Simulation summary

Sr3Pd3Ga2Sn in Imm2, #44
functional: r²SCAN
cell volume: 837.4 Å³
number of formula units Z: 4